triclinic C5H16N2O11S2U (P-1, No. 2) by r2SCAN+rVV10 -> E_f -0.97 eV atom⁻¹
trigonal Rh7Ni2 (P-31m, No. 162) by r2SCAN meta-GGA -> E_f 0.04 eV atom⁻¹
cubic WCo7 (Fm-3m, No. 225) by DFT (PBEsol) -> E_f 0.04 eV atom⁻¹
HfTiAuN (Cmcm) by TM (remark: doubtful: it includes the strain energy of another functional's geometry) -> E_f -1.26 eV atom⁻¹